DFT results

Calculations on Ni₂Hf₃Ge₃ (space group Cmcm, #63) with DFT (r2SCAN) yield an electrons per atom (filled shells, Hf 5d) of 3.1, a band centre from the Fermi level (filled shells, Hf 5d) of -2.49 eV, an electrons per atom (filled shells, Ni 3d) of 8.9, a band centre from the Fermi level (filled shells, Ni 3d) of -2.36 eV, an electrons per atom (filled shells, Ge 4s) of 1.3 and a band centre from the Fermi level (filled shells, Ge 4s) of -9.64 eV.